r2SCAN+D3(BJ) predicts that C₁₂H₁₈Cd₂Cl₄N₆Se₂ (space group P-1, no. 2) has a cell volume (44 atoms) of 535.7 Å³.
SevenNet-l3i5 (machine-learned potential) predicts that Sn₃CuAg₂ (space group R-3c, no. 167) has a cell volume (hexagonal axes) of 806.7 Å³, a number of formula units Z of 6 and a volume per atom of 22.41 Å³.